First-principles data

According to r2SCAN, La4Ni3Ge (Pmm2) has a maximum ρλ over the transport axes of 40.3 ×10⁻¹⁶ Ω m².

According to r²SCAN+rVV10, Cs2Pb2S3 (P21/c) has a main component V$_{zz}$ of the EFG tensor at Cs of 8.39 ×10²¹ V/m², an EFG asymmetry (Cs) of 0.83, a Cs quadrupolar coupling magnitude of 0.696 MHz, a Cs NQR frequency ν$_{NQR}$ (highest line) of 0.138 MHz, a main component V$_{zz}$ of the EFG tensor at Pb of -24.8 ×10²¹ V/m² and an EFG asymmetry (Pb) of 0.31.

At the r²SCAN+rVV10 level, InSbTe3 (Pnma) shows an energy above the convex hull of 36 meV/atom, a cohesive energy of the solid of 2.83 eV per atom, a volumetric mass density of 5.90 g/cm³ and a formation energy with SOC of -0.231 eV per atom.

At the r²SCAN+U level, rhombohedral Ni$_{3}$MgBaO$_{8}$ (No. 166) shows a shear modulus of 48 GPa and a Young's modulus of 123 GPa.

According to r2SCAN, monoclinic U$_{2}$SrS$_{5}$ (No. 14) has an electron effective mass along a direction 8° from [001] of 4.9 m0, a m$_{e}$* along b of 14 m0 and an effective mass of conduction electrons along a direction inclined 8° to the reciprocal lattice vector a* of 39 m0.

According to r2SCAN, the (001) surface of orthorhombic IrMg$_{6}$ (No. 63) (terminated by Mg over Mg$_{2}$Ir) has a workfunction of 3.21 eV.

At the r2SCAN level, the C$_{N}$–v$_{N}$ complex in w-aluminium nitride (remark: at or just beyond a band edge in HSE06) shows a trap level E$_{t}$ − E$_{v}$ (2-/3-) of 5.19 eV.

According to r²SCAN+rVV10 shifted to the HSE06 gap, triclinic C$_{7}$H$_{6}$BFO$_{2}$ (No. 2) has a direct optical absorption onset E$_{onset}$ at 1 μm⁻¹ of 5.16 eV, a calculated onset–gap separation (E$_{onset}$ − E$_{gap}$) of 0.17 eV, a direct optical absorption onset E$_{onset}$ at 10 μm⁻¹ of 5.24 eV, an absorption coefficient at 589 nm from direct transitions of 0.00 per μm and a η$_{max}$ of an ideal 0.5 μm thick solar cell (direct transitions only) of 0.0 %.

According to r2SCAN, PdSnP (P21/c) has an avg. Bader vol. (Pd) of 17.9 Å³, an avg. Bader vol. (Sn) of 20.7 Å³ and an avg. Bader vol. (P) of 19.3 Å³.

According to r2SCAN, Zn2Sn3Ta2O13 (P21/c) has a volumetric mass density of 7.54 g/cm³, a formation energy ΔE$_{cp}$ relative to the most competing phases of 24 meV/atom and a cohesive energy of the solid of 5.52 eV per atom.

According to r2SCAN, ScTaSi2O8 (I-4m2, #119) (for T = 300 K) has a lattice thermal conductivity along the a axis of 15 W m⁻¹ K⁻¹, a b-axis lattice thermal conductivity of 15 W m⁻¹ K⁻¹ and a LTC along the c-axis of 17 W m⁻¹ K⁻¹.

At the HSE06 level, hexagonal AuLiC$_{2}$ (No. 187) shows a calculated electronic band gap of 2.12 eV.

According to r2SCAN, CaTi(PO4)2 (P-3m1) has a volume per atom of 12.2 Å^3/atom.

According to r2SCAN, orthorhombic Pt$_{2}$MnCr (No. 47) has a main component V$_{zz}$ of the EFG tensor at Cr of 1.32 ×10²¹ V/m², an EFG asymmetry (Cr) of 0.15, a Cr quadrupolar coupling magnitude of 4.79 MHz, a Cr NQR frequency ν$_{NQR}$ (highest line) of 2.40 MHz and a main component V$_{zz}$ of the EFG tensor at Mn of -1.62 ×10²¹ V/m².

According to r²SCANh, tetragonal VSbO$_{4}$ (vanadium antimonate) (No. 109) has a largest atom-resolved magnetic moment of 1.53 μB, a saturation magnetisation μ_0M_s of 0.36 T and an energetic preference for ferromagnetism over the lowest-lying alternative ordering of 2 meV per magnetic atom.

At the r2SCAN level, orthorhombic Sn$_{3}$B$_{3}$O$_{7}$F (No. 33) shows a shear modulus of 16.3 GPa, a Young's modulus of 40.7 GPa, a Poisson ratio of 0.25, a volumetric mass density of 3.91 g/cm³, an incompressibility K of 26.1 GPa and an A^U of 0.54.

According to r2SCAN, Y2TiS5 (Pnma) has a stiffness coefficient c$_{44}$ of 56.8 GPa, a stiffness coefficient c$_{55}$ of 42.3 GPa and a stiffness coefficient c$_{66}$ of 55.1 GPa.

According to r²SCAN+U shifted to the HSE06 gap, wolframite-type iron(III) vanadate has a RI at 589 nm (along b) of 2.71, a refractive index at 589 nm approximately along c* of 2.94 and a refractive index n at 10° from [100] (λ = 589 nm) of 3.14.

At the HSE06 level, Al on Hf's site next to Zr on Hf's site in HfO2 (Pca21) shows a net magnetic moment of the defect with charge +1 of 2 μB, a net magnetic moment of the defect with charge 0 of 1 μB and a net magnetic moment of the defect with charge -1 of 0 μB.

At the r2SCAN level, monoclinic Lu$_{2}$GeO$_{5}$ (No. 15) (temperature: 600 K) shows a force from third-order IFCs as % of that from second-order IFCs at classical thermal displacements of 21, a Γ$_{4ph}$ as a percentage of Γ$_{total}$ for heat-carrying phonons of 17 and a percentage of lattice thermal conductivity from wave-like tunnelling of 37.

According to r2SCAN, the (101) surface of tetragonal Mn$_{4}$V$_{5}$Ti (No. 123) (film thickness 11.2 Å) has an average nearest-neighbor distance ⟨d$_{NN}$⟩ of 2.408 Å, a slab thickness between the outermost nuclei of 10.55 Å and a shortest nearest-neighbor distance of 2.180 Å.

According to SevenNet-0 (machine-learned potential), orthorhombic Cu$_{4}$BaSe$_{3}$ (No. 63) (remark: without LO-TO splitting) has a top zone-centre optical mode of 192 cm⁻¹.

At the r²SCAN+rVV10 level, monoclinic CuTe$_{2}$Br (No. 14) shows a bulk modulus of 23 GPa.

According to HSE06, orthorhombic BaZnF$_{4}$ (barium zinc fluoride) (No. 63) has a calculated electronic band gap of 6.92 eV.

According to r2SCAN, Hf4CS5 (C2/m) has a stiffness coefficient c$_{11}$ of 194 GPa, a stiffness coefficient c$_{12}$ of 35.4 GPa, a stiffness coefficient c$_{13}$ of 29.4 GPa, a stiffness coefficient c$_{22}$ of 223 GPa, a stiffness coefficient c$_{23}$ of 50.8 GPa and a stiffness coefficient c$_{33}$ of 154 GPa.

According to PBEsol+SOC, HfMo2 (Fd-3m) has an energy below which phonons contribute half of the electrical resistivity at 77 K of 17 meV.

According to r2SCAN, orthorhombic Eu$_{2}$GeB$_{2}$O$_{8}$ (No. 60) has a stiffness coefficient c$_{11}$ of 308 GPa, a stiffness coefficient c$_{12}$ of 102 GPa, a stiffness coefficient c$_{13}$ of 84.9 GPa, a stiffness coefficient c$_{22}$ of 234 GPa, a stiffness coefficient c$_{23}$ of 75.7 GPa and a stiffness coefficient c$_{33}$ of 174 GPa.

According to r2SCAN, orthorhombic ZnAg$_{5}$Sc$_{6}$ (No. 71) has an E$_{form}$ of -0.29 eV per atom.

At the r2SCAN level, tetragonal AuPdBa$_{4}$ (No. 123) shows an average Bader charge of Ba of 0.98 e, an average Bader charge of Pd of -1.94 e and an average Bader charge of Au of -1.97 e.

According to PBEsol on HSE06 bands+SOC, cubic SnSrNaK (No. 216) has a mean mobility of electrons over crystal directions at room temperature of 126.8 cm²/Vs and a hole mobility μ$_{h}$ at room temperature (averaged over directions) of 13.47 cm²/Vs.

At the r2SCAN level, the (010) surface of monoclinic Zn$_{3}$Be$_{2}$SSe$_{4}$ (No. 8) (film thickness 3.8 Å) shows a calculated min. direct gap of 3.554 eV.

At the rVV10 level, orthorhombic InYS$_{3}$ (No. 36) shows a frequency of the lowest Γ-point optical mode (negative values denote imaginary frequencies) of 38.88 cm⁻¹.